We ran hybrid DFT (HSE06) on Sr₂ErBiO₆ (No. 14) and found that its unit cell volume (20 atoms) is 291.0 Å³.

We ran DFT (r2SCAN) on Zr3Rh2PtSn3 (Imm2) and found that its unit cell volume is 384.3 Å³ and its number of atoms in the cell is 18.

When Li₂MgSiTe₄ (No. 12) is calculated with r2SCAN+rVV10, the volume of the unit cell is 923.8 Å³, the number of atoms in the cell is 32 and the volume per atom is 28.87 Å³.

We ran DFT (PBEsol) on Mn₉FeZnAl₄B₁₀ (No. 38) and found that its cell volume (Z = 2) is 443.5 Å³.

We ran r2SCAN+D3 on Br (No. 64) and found that its conventional cell volume is 250.4 Å³, its number of atoms in the cell is 8 and its volume per atom is 31.30 Å³.

We ran PET-OMat-S+D3(BJ) (machine-learned potential) on Ga₂B₂AsPSb₂ (No. 6) and found that its unit cell volume is 157.7 Å³ and its number of atoms in the cell is 8.

When B4AsN3 (P-43m) is calculated with GFN1-xTB (tight binding), the cell volume V is 61.93 Å³ and the number of formula units Z is 1.

When Li2SiO3 (Cmc21) is calculated with rigid-ion Morse (force field), the unit cell volume is 240.5 Å³, the number of atoms in the cell is 24 and the volume per atom is 10.02 Å³.

When MoCu₂Al (No. 10) is calculated with DFT (PBEsol), the conventional cell volume is 53.57 Å³ and the number of formula units Z is 1.

When BaNi₂Cu₃ (No. 191) is calculated with SG4, the cell volume is 91.23 Å³ and the number of atoms in the cell is 6.

When PtCuAl₄ (No. 97) is calculated with PET-MAD-S 1.6 (machine-learned potential), the unit cell volume (12 atoms) is 184.0 Å³ and the volume per atom is 15.33 Å³.

We ran DFT (r2SCAN) on SrGeO₂ (No. 2) and found that its cell volume V is 1309 Å³, its number of atoms in the cell is 80 and its volume per atom is 16.36 Å³.

When ordered Cs₀.₅Na₀.₅I (No. 129) is calculated with DFT (PBEsol), the unit cell volume is 370.6 Å³, the number of atoms in the cell is 8 and the volume per atom is 46.32 Å³.

When CsInHfBr₆ (No. 216) is calculated with r2SCAN+rVV10, the conventional cell volume is 1185 Å³ and the number of formula units Z is 4.

We ran hybrid DFT (HSE06) on SrAlGeN₃ (No. 9) and found that its unit cell volume (24 atoms) is 314.6 Å³.

We ran DFT (r2SCAN) on Ag₂ZnGeSeS₃ (No. 8) and found that its cell volume is 355.2 Å³, its number of formula units Z is 2 and its volume per atom is 22.20 Å³.